When Pnma LaLuO3(100) on Fm-3m Pt(100) is calculated with r²SCAN+rVV10 (remark: an idealized interface; this method failed its lab check), the inverse interface capacitance with relaxed ions is 0.4 m²/F and the added equivalent oxide thickness with relaxed ions is 0.1 Å.